First-principles data

We ran DFT (r2SCAN) on orthorhombic TiCr2B4 (Immm) and found that its cell volume (14 atoms) is 119.4 Å³.

When tetragonal ordered PbZr0.5Ti0.5O3 (P4/mmm) is calculated with DFT-PBE, the volume of the unit cell (10 atoms) is 136.3 Å³ and the volume per atom is 13.63 Å³.

When monoclinic ordered Mg0.25Hg0.75Se (C2/m) is calculated with optPBE-vdW, the unit cell volume (16 atoms) is 409.3 Å³ and the volume per atom is 25.58 Å³.

When trigonal LaMgCu2Zn2 (P-3m1) is calculated with DFT (r2SCAN), the conventional cell volume (Z = 1) is 111.8 Å³.